With r2SCAN with HSE06 band edges, we obtain for interstitial O in alpha-Mg2V2O7 (space group P21/c) an emission linewidth at 300 K for hole capture by the -2 charge state of 0.63 eV.

With r2SCAN with HSE06 band edges, we obtain for a lithium-on-magnesium substitution (Li_Mg) in tetragonal SrMg3SiN4 (space group I41/a, #88) (site 16f at 0.02 0.41 0.56) (remark: further charges may be stable) a PL band width W(300 K) for electron capture by the 0 state of 0.52 eV.